Simulation summary

In3AsSb2 (space group P-4m2) / DFT (PBEsol) / unit cell volume 389.3 Å³ / number of formula units Z 2
Fe2AuPdNi4 (space group P4/mmm) / r2SCAN meta-GGA / unit cell volume 99.17 Å³ / number of formula units Z 1 / volume per atom 12.40 Å³
HfTiSSe3 (space group P3m1) / PBE+D3(BJ) / volume of the unit cell 130.6 Å³ / number of formula units Z 1
La2SnO5 (space group Pbam) / r2SCAN meta-GGA / volume of the conventional unit cell 217.9 Å³ / number of atoms in the cell 16